We ran GGA-PBEsol on Zn2GeTe4 in I-42m and found that its volume of the conventional unit cell (14 atoms) is 415.4 Å³.